DFT results

Hf3Sb (#82), (110)-oriented surface
functional: RPBE
remark: on (110), next to Hf
ΔE‡(H2O* dissociation, RPBE): 0.14 eV
ETS for H2O dissociation in RPBE: -0.457 eV
RPBE energy of H2O fragments coadsorbed on neighboring sites: -2.89 eV

Na2SiO3 (Cmc21)
functional: r2SCAN+rVV10
volumetric mass density: 2.68 g cm⁻³
energy relative to competing phases: -47 meV per atom
crystal binding energy relative to isolated atoms: 5.19 eV/atom
measured: density = 2.61 g/cm³ (orthorhombic, 293 K)